Computed values

[HSE03] BSe (space group R-3m, #166), at a pressure of 3 GPa: conduction-band effective mass = 0.32 m₀
[r2SCAN+rVV10] C₁₄H₃₀N₄O₁₀ (space group P-1, #2): conduction-band effective mass = 31.00 m₀
[r2SCAN+D3(BJ)] Pt₂SnSe₆ (space group C2/m, #12): conduction-band effective mass = 0.42 m₀
[r2SCAN+SOC] BiTlAg₂I₄Br₂ (space group P1, #1): conduction-band effective mass = 0.65 m₀
[r2SCAN+U] CrGdSO₆ (space group P-31c, #163): conduction-band effective mass = 6.40 m₀
[DFT (PBEsol)] AgLi₂F₃ (space group P-3m1, #164), at a pressure of 3 GPa: conduction-band effective mass = 1.07 m₀
[r2SCAN meta-GGA] AgCsSe (space group P4/nmm, #129): conduction-band effective mass = 0.21 m₀
[r2SCAN meta-GGA] Na3Sc2NpSe6 (space group C2/m): conduction-band effective mass = 0.79 m₀
[r2SCAN meta-GGA] AlAg₂KF₆ (space group R-3, #148): conduction-band effective mass = 0.57 m₀
[HSE06 hybrid DFT] HfCa₆Se₂S₆ (space group Fm-3m, #225): conduction-band effective mass = 0.54 m₀
[r2SCAN+U] Fe3OF5 (space group Pm): conduction-band effective mass = 38.00 m₀
[DFT (PBEsol)] NiSrCl₆ (space group R-3, #148): conduction-band effective mass = 1.90 m₀